{"compound": "SnZnAg₆", "space_group": "Amm2, No. 38", "method": "r²SCAN", "cell volume [Å³]": 282.9, "number of atoms in the cell": 16}
{"compound": "InCu₄", "space_group": "Imma, No. 74", "method": "PET-OMat-S (machine-learned potential)", "unit cell volume [Å³]": 277.0, "number of formula units Z": 4, "volume per atom [Å³]": 13.85}
{"compound": "LiCaMg2", "space_group": "P4/mmm", "method": "PBE+D3(BJ)", "unit cell volume [Å³]": 97.32, "number of formula units Z": 1, "volume per atom [Å³]": 24.33}
{"compound": "WBi", "space_group": "P2/m", "method": "r2SCAN+rVV10", "cell volume (80 atoms) [Å³]": 1982}
{"compound": "lacunar spinel V₄AlS₈", "space_group": "F-43m, No. 216", "method": "DFT-LDA", "unit cell volume [Å³]": 836.2, "number of formula units Z": 4, "volume per atom [Å³]": 16.08}
{"compound": "CaYFe2O5", "space_group": "P4/mmm", "method": "r²SCAN", "volume of the unit cell (9 atoms) [Å³]": 107.4}
{"compound": "InRuSc₂", "space_group": "P4/mmm, No. 123", "method": "r²SCAN", "cell volume V (Z = 1) [Å³]": 77.68}
{"compound": "GeSc₂Se₂Te₂", "space_group": "I-4m2, No. 119", "method": "r²SCAN", "unit cell volume (14 atoms) [Å³]": 372.0, "volume per atom [Å³]": 26.57}